Computed values

Fe55B32W13 metallic glass; r2SCAN meta-GGA (remark: a learned potential made the glass); harmonic heat capacity (100 K): 0.170 J/(g K); harmonic heat capacity (150 K): 0.245 J/(g K); harmonic heat capacity (200 K): 0.295 J/(g K); harmonic heat capacity (250 K): 0.329 J/(g K); harmonic heat capacity (300 K): 0.353 J/(g K); harmonic heat capacity (400 K): 0.382 J/(g K)
a-Al0.5Hf0.39Sc0.11O0.73N0.65; r2SCAN+rVV10 (remark: a learned potential made the glass); harmonic heat capacity (500 K): 0.467 J/(g K); harmonic heat capacity (600 K): 0.488 J/(g K)
amorphous Al50Bi50 oxide; r2SCAN+rVV10 (remark: a learned potential made the glass); harmonic heat capacity (100 K): 0.148 J/(g K); harmonic heat capacity (150 K): 0.210 J/(g K); harmonic heat capacity (200 K): 0.259 J/(g K); harmonic heat capacity (250 K): 0.298 J/(g K); harmonic heat capacity (300 K): 0.327 J/(g K); harmonic heat capacity (400 K): 0.365 J/(g K)
a-Zn0.51Sn0.49O1.49; r2SCAN+rVV10 (remark: a learned potential made the glass); harmonic heat capacity (500 K): 0.486 J/(g K); harmonic heat capacity (600 K): 0.501 J/(g K)
Co76P24 metallic glass; r2SCAN meta-GGA (remark: a learned potential made the glass); harmonic heat capacity (100 K): 0.233 J/(g K); harmonic heat capacity (150 K): 0.326 J/(g K); harmonic heat capacity (200 K): 0.378 J/(g K); harmonic heat capacity (250 K): 0.409 J/(g K); harmonic heat capacity (300 K): 0.427 J/(g K); harmonic heat capacity (400 K): 0.448 J/(g K)
a-Ge48Se40Si12; r2SCAN+rVV10 (remark: a learned potential made the glass); harmonic heat capacity (500 K): 0.347 J/(g K); harmonic heat capacity (600 K): 0.350 J/(g K)
a-Si0.76Ba0.14Al0.1O1.41N0.27; r2SCAN+rVV10 (remark: a learned potential made the glass); harmonic heat capacity (500 K): 0.770 J/(g K); harmonic heat capacity (600 K): 0.818 J/(g K)
amorphous C58H42 at 1.526 g/cm³; r2SCAN+rVV10 (remark: a learned potential made the glass); harmonic heat capacity (500 K): 1.73 J/(g K); harmonic heat capacity (600 K): 1.98 J/(g K)
a-SiO2-P2O5-ZrO2 (14.4 mol% ZrO2 and 11.1 mol% P2O5, balance SiO2); r2SCAN+rVV10 (remark: a learned potential made the glass); harmonic heat capacity (100 K): 0.250 J/(g K); harmonic heat capacity (150 K): 0.384 J/(g K); harmonic heat capacity (200 K): 0.496 J/(g K); harmonic heat capacity (250 K): 0.590 J/(g K); harmonic heat capacity (300 K): 0.668 J/(g K); harmonic heat capacity (400 K): 0.786 J/(g K)
a-SiO0.07N1.29; r2SCAN+rVV10 (remark: a learned potential made the glass); harmonic heat capacity (500 K): 0.954 J/(g K); harmonic heat capacity (600 K): 1.03 J/(g K)
amorphous Hf51Ti39Zr10 oxide; r2SCAN+rVV10 (remark: a learned potential made the glass); harmonic heat capacity (500 K): 0.439 J/(g K); harmonic heat capacity (600 K): 0.455 J/(g K)
amorphous Al2O3-doped ZrO2 (17.6 mol% Al2O3); r2SCAN+rVV10 (remark: a learned potential made the glass); harmonic heat capacity (100 K): 0.178 J/(g K); harmonic heat capacity (150 K): 0.293 J/(g K); harmonic heat capacity (200 K): 0.386 J/(g K); harmonic heat capacity (250 K): 0.456 J/(g K); harmonic heat capacity (300 K): 0.509 J/(g K); harmonic heat capacity (400 K): 0.576 J/(g K)
amorphous Co47B27Fe13Hf13; r2SCAN meta-GGA (remark: a learned potential made the glass); harmonic heat capacity (100 K): 0.180 J/(g K); harmonic heat capacity (150 K): 0.250 J/(g K); harmonic heat capacity (200 K): 0.295 J/(g K); harmonic heat capacity (250 K): 0.324 J/(g K); harmonic heat capacity (300 K): 0.344 J/(g K); harmonic heat capacity (400 K): 0.368 J/(g K)
a-Te88Se7Ge5; r2SCAN+rVV10 (remark: a learned potential made the glass); harmonic heat capacity (500 K): 0.203 J/(g K); harmonic heat capacity (600 K): 0.204 J/(g K)
a-Hf0.91Sc0.09O1.76N0.13; r2SCAN+rVV10 (remark: a learned potential made the glass); harmonic heat capacity (500 K): 0.327 J/(g K); harmonic heat capacity (600 K): 0.338 J/(g K)
a-Al2O3-SiO2-CaO (28.1 mol% SiO2 and 15.6 mol% CaO, balance Al2O3); r2SCAN+rVV10 (remark: a learned potential made the glass); harmonic heat capacity (500 K): 0.985 J/(g K); harmonic heat capacity (600 K): 1.04 J/(g K)
amorphous Si67N33 at 2.327 g/cm³; r2SCAN+rVV10 (remark: a learned potential made the glass); harmonic heat capacity (100 K): 0.238 J/(g K); harmonic heat capacity (150 K): 0.407 J/(g K); harmonic heat capacity (200 K): 0.544 J/(g K); harmonic heat capacity (250 K): 0.650 J/(g K); harmonic heat capacity (300 K): 0.731 J/(g K); harmonic heat capacity (400 K): 0.841 J/(g K)
a-Se67Te18Ge15; r2SCAN+rVV10 (remark: a learned potential made the glass); harmonic heat capacity (100 K): 0.207 J/(g K); harmonic heat capacity (150 K): 0.243 J/(g K); harmonic heat capacity (200 K): 0.260 J/(g K); harmonic heat capacity (250 K): 0.269 J/(g K); harmonic heat capacity (300 K): 0.274 J/(g K); harmonic heat capacity (400 K): 0.280 J/(g K)
a-Lu2O3-Ta2O5 (50 mol% Ta2O5, balance Lu2O3); r2SCAN+rVV10 (remark: a learned potential made the glass); harmonic heat capacity (500 K): 0.318 J/(g K); harmonic heat capacity (600 K): 0.329 J/(g K)
amorphous Sn69In19Ga12 oxide; r2SCAN+rVV10 (remark: a learned potential made the glass); harmonic heat capacity (500 K): 0.448 J/(g K); harmonic heat capacity (600 K): 0.463 J/(g K)
a-Se70In19Sn11; r2SCAN+rVV10 (remark: a learned potential made the glass); harmonic heat capacity (500 K): 0.273 J/(g K); harmonic heat capacity (600 K): 0.274 J/(g K)
a-TiO2-Al2O3-HfO2 (29.4 mol% HfO2 and 22.7 mol% Al2O3, balance TiO2); r2SCAN+rVV10 (remark: a learned potential made the glass); harmonic heat capacity (100 K): 0.171 J/(g K); harmonic heat capacity (150 K): 0.278 J/(g K); harmonic heat capacity (200 K): 0.368 J/(g K); harmonic heat capacity (250 K): 0.438 J/(g K); harmonic heat capacity (300 K): 0.491 J/(g K); harmonic heat capacity (400 K): 0.562 J/(g K)
a-Al2O3-La2O3-B2O3-SiO2 (24.6 mol% SiO2, 21.1 mol% La2O3 and 14 mol% B2O3, balance Al2O3); r2SCAN+rVV10 (remark: a learned potential made the glass); harmonic heat capacity (500 K): 0.693 J/(g K); harmonic heat capacity (600 K): 0.730 J/(g K)
amorphous BaO/B2O3-doped SiO2 (15.9 mol% BaO and 5.8 mol% B2O3); r2SCAN+rVV10 (remark: a learned potential made the glass); harmonic heat capacity (500 K): 0.774 J/(g K); harmonic heat capacity (600 K): 0.824 J/(g K)